First-principles data

ErVO$_4$ (erbium vanadate) (#141)
functional: HSEsol
unit cell volume (Z = 4): 302.6 Å³

CsAlSi3As4 (P2)
functional: DFT (r2SCAN)
unit-cell volume: 515.5 Å³
number of atoms in the cell: 18
volume per atom: 28.64 Å³

La$_6$Cr$_6$P$_{17}$ (#42)
functional: DFT (PBE)
unit-cell volume: 2297 Å³
number of atoms in the cell: 116

SrY$_3$Si$_4$ (#8)
functional: DFT (PBEsol)
volume of the unit cell: 355.7 Å³
number of formula units Z: 2

Zn$_3$P$_2$S$_8$ (#118)
functional: DFT (PBE)
cell volume (26 atoms): 576.4 Å³
volume per atom: 22.17 Å³

Ge$_7$C (#8)
functional: DFT (PBEsol)
cell volume (16 atoms): 316.1 Å³

3R-tantalum(IV) sulfide
functional: rev-vdW-DF2
cell volume (hexagonal axes, 9 atoms): 174.2 Å³

NbTaC2 (R-3m)
functional: PET-OMAD-S (machine-learned potential)
conventional cell volume (hexagonal axes): 131.9 Å³
number of formula units Z: 3